Simulation summary

DFT-r2SCAN run on BaCa2Ge2 (P21/m) finished: states at the Fermi level per eV per atom of its element (Ba 5d) = 0.15, states at the Fermi level per eV per atom of its element (Ca 3d) = 0.12, states at the Fermi level per eV per atom of its element (Ge 4s) = 0.020, states at the Fermi level per eV per atom of its element (Ge 4p) = 0.40
DFT-r2SCAN run on tetragonal Mn₂CoGaC (P4/mmm, no. 123) finished: unscreened plasma energy of free electrons = 4.01 eV, least unscreened plasma energy over polarisations = 3.69 eV, lowest plasmon = 16.50 eV, plasmonic quality −ε1/ε2 at 633 nm = 0.00, sunlight absorbed by an opaque piece = 48 %, daylight through a 10 nm film = 41 %
vdW-DF-cx run on Zr2PdAuGa2 (P-6m2), 1 + 1 superlattice finished: density of states within about 0.4 eV of the Fermi level = 0.604 states/eV per atom, highest zone-centre vibration of the computed cell = 246.2 cm⁻¹
DFT-r2SCAN run on cubic Nb₄Co₂C (Fd3̄m, no. 227) finished: log moment slope with log volume = 1.72, hydrostatic bulk modulus = 216 GPa
DFT-HSE06 run on hexagonal Ba₃ZnTe₂S₃ (P6₃/m, no. 176) finished: calculated least direct gap = 1.27 eV
DFT-r2SCAN run on corundum-type Rh₂O₃, (101̄7) face (remark: may be polar) finished: surface energy = 1.91 J/m²
DFT (LDA) run on Ge4Si7C (P3m1), +0.75% biaxial strain in the (0001) plane finished: energy relative to the unstrained cell = 1.343 meV/atom, mean in-plane stress, positive in tension = 1.524 GPa
DFT-r2SCAN run on tetragonal LiMn₂Rh₃ (P4/mmm, no. 123) finished: lattice constant a = 3.010 Å, lattice constant c = 8.765 Å, density = 8.896 g/cm³, mean distance to the nearest neighbour = 2.569 Å, mean distance from Li to its 14 nearest neighbours = 2.718 Å
r²SCAN+rVV10 run on rhombohedral Ca₂PBr (R3̄m, no. 166) finished: bulk over shear modulus = 1.55, longitudinal sound speed = 5.00 km/s, transverse sound speed = 2.95 km/s, mean sound speed = 3.26 km/s, Debye temperature = 325 K, minimum lattice thermal conductivity = 0.68 W/(m K)
DFT-r2SCAN run on B11 TiAg (P4/nmm) finished: resistivity rise at 300 K = 0.36 % per K, resistivity at 77 K = 1.6 μΩ cm, resistivity of 8nm wire along best of three axes at 300 K = 18 μΩ cm, current weighted mean free path at 300 K = 19 nm, Drude lifetime at 300 K = 24 fs, electronic thermal conductivity by Wiedemann Franz at 300 K = 71 W/(m K)
r²SCAN+rVV10 run on TlYTe4 (P4/nmm) finished: net moment = 0.00 μB per atom
DFT-r2SCAN run on tetragonal NdCo₄B₄ (P4₂/n, no. 86) finished: mean Bader charge (Nd) = 1.65 e, mean Bader charge (Co) = -0.01 e, mean Bader charge (B) = -0.41 e
DFT-PBEsol run on Nb2AlC MAX phase (P63/mmc), +1.2% uniaxial strain along [11-20] finished: volume = 14.4 Å³ per atom
DFT-r2SCAN run on Ti2Pd9Cu (P4/mmm) finished: resistivity times mean free path along worst axis = 26.5 ×10⁻¹⁶ Ω m²
r²SCAN, from the optical spectrum run on monoclinic Zr₂S₃ (C2/m, no. 12) finished: plasma energy of the free electrons = 3.92 eV
DFT-r2SCAN run on hexagonal LiBeSb (P6₃mc, no. 186) finished: bulk modulus = 58 GPa
DFT-r2SCAN run on tetragonal La₅AgZn₄ (P4/mmm, no. 123) finished: plasma frequency = 3.80 eV, rms Fermi velocity = 4.10 ×10⁵ m/s, resistivity times mean free path = 16.6 ×10⁻¹⁶ Ω m², lowest plasma frequency = 3.04 eV, highest plasma frequency = 4.12 eV, resistivity times mean free path along best axis = 14.4 ×10⁻¹⁶ Ω m²
DFT-HSE06 run on orthorhombic ordered Hf₀.₅Ti₀.₅Ge₂ (Amm2, no. 38), -2.4% (001) biaxial strain finished: volume = 16.4 Å³ per atom
DFT-r2SCAN run on rhombohedral Zr₂GaC (R3m, no. 160) finished: electrons per atom (filled shells, C 2p) = 3.2, band centre from the Fermi level (filled shells, C 2p) = -3.10 eV
r²SCAN+rVV10 run on orthorhombic Sr₃In₄Bi₄ (Immm, no. 71) finished: states at the Fermi level = 0.26 per eV per atom
DFT-r2SCAN run on cubic TiAl₂₈ (I4̄3m, no. 217) finished: volume = 16.2 Å³ per atom
DFT-r2SCAN run on orthorhombic FeRhPt (Cmcm, no. 63) finished: interband ε2 (0.5 eV) = 81, interband ε2 (0.75 eV) = 63, interband ε2 (1 eV) = 53, interband ε2 (1.25 eV) = 50, interband ε2 (1.5 eV) = 48, interband ε2 (2 eV) = 34
DFT-r2SCAN run on Au8Zn (I4/mmm) finished: states at the Fermi level = 0.31 per eV per atom
EAM (force field) run on monoclinic Ni₂Cu₃Pt₃Al₂ (Pm, no. 6) (remark: doubtful: it relaxed to a cell whose proportions differ from the given one's by over 8%; without LO-TO splitting) finished: top optical phonon = 374 cm⁻¹
DFT-r2SCAN run on cubic Ni₂MnAl (Fm3̄m, no. 225) finished: volume = 12.0 Å³ per atom
DFT-r2SCAN run on monoclinic Ag₄MnGe₂S₇ (Cc, no. 9) (remark: without LO-TO splitting) finished: top optical phonon = 414 cm⁻¹
DFT-r2SCAN run on hexagonal GdZnIn (P6₃/mmc, no. 194) finished: plasma frequency = 4.19 eV, rms Fermi velocity = 5.95 ×10⁵ m/s, resistivity times mean free path = 17.5 ×10⁻¹⁶ Ω m², lowest plasma frequency = 3.52 eV, highest plasma frequency = 5.28 eV, resistivity times mean free path along best axis = 11.7 ×10⁻¹⁶ Ω m²
DFT-PBEsol run on ZnMoF6 (R-3), (11-20) surface, 5.2 Å film finished: surface ionization energy = 5.74 eV
DFT-HSE06 run on monoclinic MgHTe (C2/m, no. 12) finished: calculated band gap = 3.58 eV
DFT-HSE06 run on trigonal PbPdIrO₆ (P3̄1c, no. 163) finished: calculated least direct gap = 0.71 eV
DFT-r2SCAN run on KAg3In2 (Cmcm) finished: energy of formation = -0.09 eV per atom
r²SCAN+rVV10 run on rhombohedral BiScTe₃ (R3m, no. 160), for T = 300 K finished: cubic forces at classical thermal displacements percent of harmonic = 20, four phonon percent of heat carrying phonons scattering = 8, tunnelling percent of conductivity = 2